When magnesium sulfide [#216] is calculated with DFT-r2SCAN, the share of the positive part of the expansion at 300 K that modes with a negative Grüneisen parameter cancel, by r2SCAN is 31 % and the mean linear thermal expansion at 300 K in the full quasi-harmonic approximation by r2SCAN is 5.7 10⁻⁶/K. When MgS (cubic, Fm-3m) is measured, the linear thermal expansion coefficient is 14.6 10⁻⁶/K.